Calculated properties

| Compound | Space group | System | measured | Functional | Remark | Result |
|---|---|---|---|---|---|---|
| Ca2AgSn3 | Cm | - | - | r2SCAN meta-GGA | - | DOS(E_F) 0.39 per eV per atom |
| Pd4Cu3Ge2 | C2/m | - | - | r2SCAN meta-GGA | - | volume-normalized absorption cross section of a small nanosphere in water (400–700 nm) 24 μm²/μm³; volume-normalized absorption cross section of a small nanosphere in water (700–1350 nm) 4.4 μm²/μm³ |
| trigonal MgCd2HgSe4 | P3m1, #156 | - | - | r2SCAN meta-GGA | - | crystal density 5.595 g cm⁻³; ⟨d_NN⟩ 2.631 Å; lattice parameter a 4.320 Å; length of lattice vector c 14.06 Å; average nearest-neighbor distance at the 4-coordinate Se site 2.643 Å |
| cubic LiBa2PuO6 | Fm-3m, #225 | - | - | r²SCAN+U | - | energy above the ground-state hull 0.0 meV atom⁻¹; crystal density 7.11 g cm⁻³ |
| alpha-quartz SiO2 | P3_221, #154 | carbon replacing silicon paired with arsenic replacing silicon | - | HSE06 hybrid DFT | the host may rearrange around As_Si–C_Si(-1) | ε(-/+) − E_v 3.86 eV; E_c − ε(-/+) 3.93 eV |
| orthorhombic CsRb2OCl | Amm2, #38 | - | - | r²SCAN+rVV10 | - | distance between the nearest rubidium and oxygen atoms 2.70 Å; distance between the nearest cesium and oxygen atoms 2.79 Å; distance between the nearest rubidium and chlorine atoms 3.35 Å |
| orthorhombic MgAl2O4 | Cmcm, #63 | uniaxial strain ε = +1% along [001] | unstrained MgAl2O4 (spinel, Fd-3m): static permittivity = 8.4 (single crystal, 100 Hz to 100 kHz) | DFT (PBEsol) | - | static dielectric constant κ 14.8 |
| monoclinic BaAuSnTe3 | P2_1/m, #11 | - | - | r²SCAN+rVV10 | - | n(Sn 5p) per atom summed over filled states 2.0; n(Te 5s) per atom summed over filled states 1.8; DOS-weighted average of E − E_F over occupied Te 5s states -11.00 eV; n(Te 5p) per atom summed over filled states 4.7; DOS-weighted average of E − E_F over occupied Te 5p states -2.32 eV |
| tetragonal Er2RhAl4Ge2 | I4/mmm, #139 | (001) surface plane, slab: large | - | RPBE | - | adsorption energy of atomic chlorine at the GGA-RPBE level -2.22 eV; energy of adsorption of OH (GGA-RPBE) -1.55 eV; DFT-RPBE adsorption energy of atomic chlorine minus that of OH -0.67 eV |
| orthorhombic Cs2CuAuF8 | Immm, #71 | - | - | r²SCAN+U | - | calculated min. direct gap 1.72 eV; calculated band gap with SOC 1.43 eV; calculated direct gap E_g,dir with spin-orbit coupling included 1.44 eV |
| β-Si3N4 | P6_3/m, #176 | oxygen replacing nitrogen paired with oxygen replacing nitrogen | - | PBE0 | the host may rearrange around O_N–O_N(-2); some electrons of O_N–O_N(-3) may be the host's own | ε(3-/2-) − E_v 5.85 eV |
| orthorhombic LaYCo2 | Amm2, #38 | - | - | r2SCAN meta-GGA | - | n(Co 3d) per atom summed over filled states 7.8; DOS-weighted average of E − E_F over occupied Co 3d states -2.18 eV |
| Nb2V2CoNi | Amm2 | - | - | r2SCAN meta-GGA | metallic, and in good metals electrons carry most of the heat | bulk/shear modulus ratio 2.57; longitudinal speed of sound 6.06 km s⁻¹; S-wave velocity V_S 3.07 km s⁻¹; v_m 3.44 km s⁻¹; Θ_D 427 K; theoretical minimum κ_L 1.2 W m-1 K-1 |
| rhombohedral SrLa2TiO6 | R-3, #148 | - | - | r²SCAN+rVV10 | - | enthalpy of formation -3.52 eV/atom |
| orthorhombic ZrRhPdAg | Pmmm, #47 | - | - | DFT (PBEsol) | - | enthalpy of formation -0.59 eV/atom |
| Cd3ZnS4 | P-43m | - | - | r2SCAN meta-GGA | - | bulk/shear modulus ratio 3.16; longitudinal speed of sound 4.45 km s⁻¹; S-wave velocity V_S 2.10 km s⁻¹; v_m 2.36 km s⁻¹; Θ_D 244 K; theoretical minimum κ_L 0.58 W m-1 K-1 |
| monoclinic CuCrO4 | C2/c, #15 | - | - | r²SCAN+U | not an altermagnet | degree of spin polarisation of a current flowing in the best direction 0.00 %; largest altermagnetic band splitting 0.00 eV; average AM spin splitting 0.000 eV |
| tetragonal MgFeAlO4 | P4_122, #91 | (001) surface plane, top layer half a layer of Mg, then O | - | r²SCAN+U | - | surface energy per unit area 1.45 J m⁻² |
| cubic ZnS(110)/Ga2AsP(100) [zincblende (110)] interface | - | - | - | HSE06 hybrid DFT | not checked against measurements | valence band offset ΔE_v (positive if lower in the substrate) -1.37 eV; conduction band offset ΔE_c (positive if lower in the substrate) 0.27 eV |
| orthorhombic perovskite KCaF3 | - | fluorine self-interstitial | - | r²SCAN with HSE06 band edges | - | zero-phonon line (ZPL) for electron capture at q = 0 6.42 eV; relaxation energy E_rel (electron capture, initial charge 0) 2.69 eV; mean phonon energy of the q → q − 1 electron-capture transition with q = 0 54 meV; S (Huang–Rhys, lower bound) for e⁻ capture at q = 0 50.0; classical nonradiative multiphonon (NMP) barrier for electron capture in charge state 0 1.29 eV; luminescence band maximum for radiative capture of an electron by the defect with charge 0 3.73 eV |
| trigonal Pt3P2S8 | P-3m1, #164 | - | - | r²SCAN+rVV10 | - | calculated electronic band gap of a single layer 2.21 eV; calculated E_g (monolayer, with SOC) 1.89 eV |
| DyH2(111)/Si(110), fit 2 | - | - | - | r²SCAN+rVV10 | this method failed a lab check: work of separation | interface separation energy 2.29 J m⁻² |
| tolbachite (CuCl2) | C2/m, #12 | ultrathin sheet, 1-layer-thick film | - | rev-vdW-DF2 | - | cleaving energy 0.21 J m⁻² |
| MoRu3Al2 | P4/mmm | - | - | HISS | - | calculated band gap E_g 0.00 eV |